- Co-Pt-Ni-Al compound CoPtNi3Al3 (Amm2), under biaxial strain of +1.5% in the (010) plane: r2SCAN meta-GGA longest Al bond length in the first coordination shell 2.826 Å, perpendicular strain ε⊥ along the (010) normal -1.025 %